With DFT (PBEsol), we obtain for PtAg intermetallic [P-3m1] a volume of the unit cell of 62.67 Å³ and a number of atoms in the cell of 4.
With r2SCAN meta-GGA, we obtain for Li$_{7}$Lu$_{2}$Ir$_{3}$ intermetallic [P4/mmm] a cell volume of 215.9 Å³ and a number of formula units Z of 1.
Calculations on MgGa$_{3}$ intermetallic [Pm-3m] with vdW-DF-cx yield a unit cell volume of 74.75 Å³ and a number of formula units Z of 1.
With rVV10, we obtain for the tin lead arsenide SnPbAs$_{2}$ [R3m] a unit cell volume (hexagonal axes) of 326.0 Å³ and a number of formula units Z of 3.
With MACE-MPA-0 (machine-learned potential), we obtain for TiSi3C4 [P3m1] a unit cell volume (Z = 1) of 90.06 Å³.
With PW91, we obtain for In$_{2}$BAs$_{3}$ [Imm2] a volume of the conventional unit cell of 286.9 Å³, a number of formula units Z of 2 and a volume per atom of 23.91 Å³.
Calculations on Sc$_{4}$AuNi$_{2}$Zn intermetallic [R-3m] with r2SCAN meta-GGA yield a unit cell volume (hexagonal axes) of 415.7 Å³ and a number of formula units Z of 3.
With DFT (PBE), we obtain for ordered Si$_{0.25}$Ge$_{0.75}$ [P-6m2] a cell volume V of 183.7 Å³, a number of atoms in the cell of 8 and a volume per atom of 22.96 Å³.
Calculations on Nb2Cu [I4/mmm] with r2SCAN meta-GGA yield a unit cell volume of 96.30 Å³ and a number of formula units Z of 2.
Calculations on CaBa$_{2}$SeO$_{6}$ [Fm-3m] with HSE06 hybrid DFT yield a unit cell volume of 548.1 Å³, a number of formula units Z of 4 and a volume per atom of 13.70 Å³.
Calculations on Ga2PSb [R3m] with DFT-LDA yield a unit cell volume (hexagonal axes) of 283.7 Å³ and a number of formula units Z of 3.
With r2SCAN meta-GGA, we obtain for Ti4Pt4Sn3Si [Amm2] a unit cell volume (24 atoms) of 456.3 Å³.
Calculations on LiMg$_{14}$Ti intermetallic [Amm2] with SevenNet-0 (machine-learned potential) yield a unit cell volume (32 atoms) of 710.4 Å³.
With r2SCAN meta-GGA, we obtain for Mn2Co3Al [P-3m1] a volume of the conventional unit cell of 68.22 Å³, a number of atoms in the cell of 6 and a volume per atom of 11.37 Å³.
With DFT (PBE), we obtain for Fe3ZnSi6 [R-3m] a volume of the conventional unit cell (hexagonal axes) of 418.5 Å³ and a number of formula units Z of 3.
With HSE06 hybrid DFT, we obtain for magnesium telluride (MgTe) [R3m] a cell volume (hexagonal axes, 18 atoms) of 606.4 Å³.
With PBE+D3(BJ), we obtain for BiSbSe3 [Cm] a cell volume (30 atoms) of 817.7 Å³.
Calculations on HfGeO4 [I41/a] with DFT (PBE) yield a volume of the unit cell (24 atoms) of 255.4 Å³.
Calculations on the sodium lutetium copper sulfide Na$_{7}$Lu$_{8}$CuS$_{16}$ [Cm] with HSE06 hybrid DFT yield a unit-cell volume (64 atoms) of 1392 Å³ and a volume per atom of 21.75 Å³.
With AM05, we obtain for the gold arsenide Au$_{2}$As [Fm-3m] a cell volume V (Z = 4) of 236.8 Å³.
Calculations on Ta3W4 [I4/mmm] with EAM (force field) yield a cell volume (Z = 2) of 232.8 Å³ and a volume per atom of 16.62 Å³.
With MACE-MPA-0 (machine-learned potential), we obtain for the vanadium tungsten sulfide VW$_{2}$S$_{4}$ [C2/m] a conventional cell volume (14 atoms) of 223.0 Å³.
Calculations on FeCoGa intermetallic [P3m1] with PET-OMat-S (machine-learned potential) yield a unit cell volume (6 atoms) of 70.73 Å³.
With PET-OMAD-S (machine-learned potential), we obtain for AgAsO3 [C2/m] a unit cell volume (Z = 4) of 246.9 Å³.